At the r²SCAN+U level, La₂MgNiO₆ (space group R-3, No. 148) (at a temperature of 300 K) shows a frequency ω at which the normalized cumulative κ_L of 100 nm grains reaches 50% of 105 cm⁻¹ and a frequency ω at which the normalized cumulative κ_L of 100 nm grains reaches 90% of 398 cm⁻¹. At the r²SCAN+rVV10 level, C₁₈H₁₆CuNa₂O₁₆ (space group P-1, No. 2) shows an average QTAIM atomic volume of Na of 8.4 Å³, an average QTAIM atomic volume of Cu of 11.5 Å³, an average QTAIM atomic volume of H of 3.2 Å³, an average QTAIM atomic volume of C of 8.3 Å³ and an average QTAIM atomic volume of O of 16.3 Å³. According to DFT (r2SCAN), the (001) Sc₂Mg₂CuAgAu₂ surface (space group P-4m2, No. 115) (terminated by a half-occupied layer of AgAu, with ScMg beneath) has a mean in-plane tensile surface stress of 1.2 N/m. At the DFT (r2SCAN) level, Rb₄MgH₆ (space group P4/mnc, No. 128) shows a formation energy per atom of -0.25 eV per atom. According to DFT (PBEsol), TaNiB (space group Pnma) has a ρ of 12.92 g/cc, a formation energy with respect to competing phases of -29 meV per atom and a density of states at the Fermi level of 0.09 per eV per atom. According to hybrid DFT (HSE06), a vanadium atom occupying a Si site in melt-quenched amorphous Si₀.₄₂₈₆N₀.₅₇₁₄ (⟨…⟩ over sites) (remark: this method missed its lab check in oxides; a learned potential made the glass; only 2 of 6 sites gave a value) has a vertical CTL (-2 → -1) vs. VBM of 2.45 eV and a vertical trap depth below the conduction band edge for q = -2 → -1 of 1.56 eV. According to DFT (r2SCAN), Lu₃Pd₂Ga₉ (space group Immm, No. 71) has a calculated E_g of 0.00 eV. At the r²SCAN + SOC level, electrons in scheelite-type BaWO4 (space group I41/a) shows a maximum power factor divided by relaxation time at 300 K of 18 ×10¹⁰ W/(m K² s), a maximum power factor divided by relaxation time at 600 K of 25 ×10¹⁰ W/(m K² s) and a maximum power factor divided by relaxation time at 900 K of 23 ×10¹⁰ W/(m K² s).